DFT results

Formula; Symmetry; Theory; Remark; Result
tetragonal Li2TiVO5; P4/nmm; r2SCAN+U; the magnetic order is undecided; total spin moment per formula unit 0.00 μB
orthorhombic Y2W2O7; Imma; r2SCAN+U; -; magnetic moment 2.00 μB/formula unit
CaIn2P2; P-6m2; HSE06+D3; -; total magnetic moment 0.00 μB per formula unit
cubic MnRhCoSi; F-43m; optPBE-vdW; -; total magnetic moment 5.00 μB/formula unit
monoclinic Ag3FeBr2F6; C2; r2SCAN+U; -; magnetic moment 3.0 μB per formula unit
orthorhombic Pd2Te; Pnma; DFT-r2SCAN; -; magnetic moment per formula unit 0.00 μB
GdTiTaO6; P312; DFT-r2SCAN; the magnetic order is undecided; net magnetic moment 7.00 μB/formula unit
Te2SO7; Pmn21; r2SCAN+D4; -; total magnetic moment 0.00 μB per formula unit
orthorhombic rubidium ferrite (RbFeO2); Pna2_1; DFT-r2SCAN; -; magnetic moment per formula unit 0.00 μB
cubic LiLuSi; F-43m; DFT-r2SCAN; -; net magnetisation 0.00 μB per formula unit
hexagonal HfAuCd; P-62m; DFT-r2SCAN; -; total magnetic moment 0.4 μB per formula unit
trigonal CoAs2O6; P-31m; DFT-r2SCAN; -; net magnetic moment 0.00 μB per formula unit
monoclinic Zr4C2O; C2/m; DFT-r2SCAN; -; total magnetic moment per formula unit 0.00 μB
monoclinic BaGd2Si3O10; P2_1/m; DFT-r2SCAN; -; magnetic moment 0.00 μB per formula unit
hexagonal CsVI3; P6_3/mmc; r2SCAN+rVV10; other calculations of this phase find no net moment; net magnetic moment 3.0 μB per formula unit
tetragonal IrInGa2; P4_2/mnm; DFT-r2SCAN; -; net moment per formula unit 0.00 μB
tetragonal CuAlSi2P4; P-42m; DFT-r2SCAN; -; total spin moment per formula unit 0.00 μB
Rh3Pt2B2; C2/m; DFT-r2SCAN; -; magnetic moment 0.47 μB per formula unit
PrZnAl; C2/m; DFT-r2SCAN; 4f moments left out; net magnetic moment per f.u. 0.00 μB
hexagonal Rb3SeS2; P-62m; r2SCAN+rVV10; -; magnetic moment per formula unit 0.00 μB
Ir4GaB3; Pmmm; DFT-r2SCAN; -; magnetic moment per formula unit 0.00 μB
FeTl5Cd; Ama2; DFT-r2SCAN; another spin order may be lower; total spin moment per formula unit 2.83 μB
LaRu2As2; I4/mmm; r2SCAN+rVV10; -; magnetic moment 0.00 μB/formula unit
tetragonal osmium digermanide (OsGe2); P4/mmm; DFT-PBEsol; -; total spin moment 0.00 μB/formula unit
HgIn2Te4; I-42m; r2SCAN+rVV10; -; total magnetic moment 0.00 μB/formula unit
orthorhombic Gd3YAu4; Pmm2; DFT-r2SCAN; -; total magnetic moment 0.00 μB/formula unit
monoclinic MnFe6; C2/m; DFT-PBEsol; "not the ground state; doubtful"; magnetic moment 0.92 μB per formula unit
orthorhombic ferric titanate (Fe2TiO5); Cmc2_1; DFT-r2SCAN; -; net moment 0.00 μB/formula unit
rhombohedral Ag5Br2Cl4; R-3m; rev-vdW-DF2; -; total magnetic moment 0.00 μB/formula unit
orthorhombic Mg2TiO3; Immm; r2SCAN+U; -; total magnetic moment per formula unit 0.00 μB
orthorhombic Bi4Sc4TiSn3O24; Cmm2; r2SCAN+rVV10; -; magnetic moment 0.00 μB per formula unit
Pb3Ni2O5; Cmmm; DFT-HSE06; -; magnetic moment per formula unit 0.00 μB